| crystal | functional | ideal work of separation (W_sep) [J m-2] | minimum interfacial distance [angstrom] | CPD [eV] |
|---|---|---|---|---|
| orthorhombic IrGe(001) grown on fcc Cu(111), lattice match 2 | r2SCAN+rVV10 | 2.82 | 2.31 | -0.165 |